First-principles data

[r2SCAN] Ca8N4Se (F-43m): Fröhlich polaron constant α of conduction electrons = 1.33, Eb (electron polaron) = 60 meV, hole Fröhlich coupling constant = 2.11, hole-polaron binding energy Eb = 97 meV
[r²SCAN+rVV10 and r²SCAN] copper aluminum tin selenide (CuAlSnSe₄) (No. 82): Fröhlich polaron constant α of conduction electrons = 0.246, Eb (electron polaron) = 7.3 meV, electron polaron mass = 0.18 m_e, hole Fröhlich coupling constant = 0.487, hole-polaron binding energy Eb = 15 meV, average LO phonon energy = 30 meV
[r²SCAN+rVV10 and r²SCAN] cubic ZnTe: Fröhlich polaron constant α of conduction electrons = 0.237, Eb (electron polaron) = 6.1 meV, electron polaron mass = 0.12 m_e, hole Fröhlich coupling constant = 0.494, hole-polaron binding energy Eb = 13 meV, polaron mass for holes = 0.57 m_e
[r²SCAN+rVV10 and r²SCAN] Sr2Ca2As2O (I4/mmm): Fröhlich polaron constant α of conduction electrons = 1.07, Eb (electron polaron) = 34 meV, electron polaron mass = 0.33 m_e, hole Fröhlich coupling constant = 1.61, hole-polaron binding energy Eb = 51 meV
[r²SCAN+rVV10 and r²SCAN] yttrium bismuth sulfide (YBiS₃) (No. 11): Fröhlich polaron constant α of conduction electrons = 1.42, Eb (electron polaron) = 49 meV, electron polaron mass = 0.91 m_e, hole Fröhlich coupling constant = 1.68, hole-polaron binding energy Eb = 57 meV, average LO phonon energy = 34 meV
[r²SCAN+rVV10 and r²SCAN] palladium tin selenide (PdSnSe₃) (No. 12): Fröhlich polaron constant α of conduction electrons = 0.221, Eb (electron polaron) = 4.6 meV, electron polaron mass = 0.33 m_e, hole Fröhlich coupling constant = 0.374, hole-polaron binding energy Eb = 8.2 meV, polaron mass for holes = 1.1 m_e
[r2SCAN] zinc beryllium oxide (Zn₃BeO₄) (No. 31): Fröhlich polaron constant α of conduction electrons = 1.06, Eb (electron polaron) = 84 meV, electron polaron mass = 0.36 m_e, hole Fröhlich coupling constant = 2.69, hole-polaron binding energy Eb = 216 meV, polaron mass for holes = 3.4 m_e
[r2SCAN] Sr3YIrO6 (R-3c): Fröhlich polaron constant α of conduction electrons = 3.60, Eb (electron polaron) = 185 meV, hole Fröhlich coupling constant = 4.90, hole-polaron binding energy Eb = 265 meV, average LO phonon energy = 50 meV
[r2SCAN] magnesium zinc fluoride (MgZn₂F₆) (No. 136): Fröhlich polaron constant α of conduction electrons = 3.29, Eb (electron polaron) = 192 meV, electron polaron mass = 1.0 m_e, hole Fröhlich coupling constant = 9.41, average LO phonon energy = 56 meV
[r2SCAN] Sr₂SnS₃F₂ (No. 62): Fröhlich polaron constant α of conduction electrons = 2.45, Eb (electron polaron) = 90 meV, electron polaron mass = 1.2 m_e, average LO phonon energy = 36 meV
[r2SCAN] Na₃Y(BO₃)₂ (No. 14): Fröhlich polaron constant α of conduction electrons = 3.43, Eb (electron polaron) = 188 meV, electron polaron mass = 1.2 m_e, hole Fröhlich coupling constant = 16.3, average LO phonon energy = 52 meV
[r2SCAN] barium platinum oxide (Ba₄PtO₆) (No. 167): Fröhlich polaron constant α of conduction electrons = 5.01, Eb (electron polaron) = 219 meV, hole Fröhlich coupling constant = 3.75, hole-polaron binding energy Eb = 161 meV, polaron mass for holes = 3.4 m_e, average LO phonon energy = 41 meV
[r²SCAN+rVV10 and r²SCAN] magnesium zinc telluride (MgZn₃Te₄) (No. 121): Fröhlich polaron constant α of conduction electrons = 0.319, Eb (electron polaron) = 8.8 meV, electron polaron mass = 0.15 m_e, hole Fröhlich coupling constant = 0.654, hole-polaron binding energy Eb = 18 meV, polaron mass for holes = 0.74 m_e
[r2SCAN] Mg₂(AsO₄)F (No. 9): Fröhlich polaron constant α of conduction electrons = 2.27, Eb (electron polaron) = 161 meV, electron polaron mass = 0.72 m_e, average LO phonon energy = 69 meV
[r²SCAN+rVV10 and r²SCAN] cesium copper titanium selenide (Cs₂Cu₂TiSe₄) (No. 132): Fröhlich polaron constant α of conduction electrons = 1.60, Eb (electron polaron) = 25 meV, electron polaron mass = 1.1 m_e, hole Fröhlich coupling constant = 1.91, hole-polaron binding energy Eb = 30 meV, polaron mass for holes = 1.6 m_e
[r2SCAN] iridium fluoride (IrF₃) (No. 167): Fröhlich polaron constant α of conduction electrons = 1.10, Eb (electron polaron) = 82 meV, electron polaron mass = 4.1 m_e, hole Fröhlich coupling constant = 0.844, hole-polaron binding energy Eb = 63 meV, polaron mass for holes = 2.8 m_e
[r2SCAN] Nd₃NS₃ (No. 62): Fröhlich polaron constant α of conduction electrons = 1.38, Eb (electron polaron) = 57 meV, electron polaron mass = 0.70 m_e, hole Fröhlich coupling constant = 1.79, hole-polaron binding energy Eb = 76 meV, average LO phonon energy = 41 meV
[r2SCAN] ZnGa₂Se₂S₂ (No. 1): Fröhlich polaron constant α of conduction electrons = 0.504, Eb (electron polaron) = 18 meV, electron polaron mass = 0.22 m_e, hole Fröhlich coupling constant = 1.04, hole-polaron binding energy Eb = 36 meV, average LO phonon energy = 35 meV
[r2SCAN] K2PbO3 (P63/mcm): Fröhlich polaron constant α of conduction electrons = 1.64, Eb (electron polaron) = 87 meV, electron polaron mass = 0.55 m_e, average LO phonon energy = 52 meV
[r2SCAN] potassium magnesium chloride (KMgCl₃) (No. 127): Fröhlich polaron constant α of conduction electrons = 4.13, Eb (electron polaron) = 122 meV, electron polaron mass = 1.1 m_e, hole Fröhlich coupling constant = 8.62, average LO phonon energy = 28 meV
[r²SCAN+rVV10 and r²SCAN] TeSe₅ (No. 5): Fröhlich polaron constant α of conduction electrons = 0.162, Eb (electron polaron) = 2.5 meV, electron polaron mass = 0.18 m_e, average LO phonon energy = 15 meV
[r2SCAN] CsBrF6 (R-3): Fröhlich polaron constant α of conduction electrons = 13.0, hole Fröhlich coupling constant = 15.6, average LO phonon energy = 31 meV
[r²SCAN+rVV10 and r²SCAN] B8 MgTe: Fröhlich polaron constant α of conduction electrons = 0.828, Eb (electron polaron) = 27 meV, electron polaron mass = 0.34 m_e, hole Fröhlich coupling constant = 1.18, hole-polaron binding energy Eb = 39 meV, polaron mass for holes = 0.59 m_e
[r2SCAN] Ca₅N₂S₂ (No. 12): Fröhlich polaron constant α of conduction electrons = 1.41, Eb (electron polaron) = 69 meV, electron polaron mass = 0.51 m_e, hole Fröhlich coupling constant = 3.24, hole-polaron binding energy Eb = 161 meV, polaron mass for holes = 4.2 m_e
[r2SCAN] magnesium titanium oxide (MgTi₂O₅) (No. 4): Fröhlich polaron constant α of conduction electrons = 4.25, Eb (electron polaron) = 395 meV, hole Fröhlich coupling constant = 3.90, hole-polaron binding energy Eb = 366 meV, average LO phonon energy = 88 meV
[r²SCAN+rVV10 and r²SCAN] copper zinc aluminum telluride (CuZn₂AlTe₄) (No. 121): Fröhlich polaron constant α of conduction electrons = 0.196, Eb (electron polaron) = 5.4 meV, electron polaron mass = 0.13 m_e, hole Fröhlich coupling constant = 0.372, hole-polaron binding energy Eb = 10 meV, average LO phonon energy = 28 meV
[r2SCAN] RbGeB₃O₇ (No. 33): Fröhlich polaron constant α of conduction electrons = 3.29, Eb (electron polaron) = 171 meV, electron polaron mass = 1.2 m_e, hole Fröhlich coupling constant = 10.7, average LO phonon energy = 50 meV
[r2SCAN] lanthanum copper oxide (LaCuO₂) (No. 194): Fröhlich polaron constant α of conduction electrons = 2.46, Eb (electron polaron) = 114 meV, electron polaron mass = 1.6 m_e, average LO phonon energy = 45 meV
[r2SCAN] GaAl(PO4)2 (C2): Fröhlich polaron constant α of conduction electrons = 2.05, Eb (electron polaron) = 172 meV, electron polaron mass = 0.85 m_e, hole Fröhlich coupling constant = 5.53, average LO phonon energy = 82 meV
[r2SCAN] calciborite (CaB₂O₄) (No. 56): Fröhlich polaron constant α of conduction electrons = 2.47, Eb (electron polaron) = 198 meV, electron polaron mass = 1.0 m_e, average LO phonon energy = 77 meV
[r2SCAN] Na₂SrMg(PO₄)₂ (No. 15): Fröhlich polaron constant α of conduction electrons = 3.08, Eb (electron polaron) = 179 meV, electron polaron mass = 0.90 m_e, average LO phonon energy = 56 meV
[r2SCAN] calcium yttrium platinum oxide (CaY₂PtO₆) (No. 14): Fröhlich polaron constant α of conduction electrons = 5.33, Eb (electron polaron) = 285 meV, hole Fröhlich coupling constant = 3.43, hole-polaron binding energy Eb = 182 meV, polaron mass for holes = 3.3 m_e, average LO phonon energy = 50 meV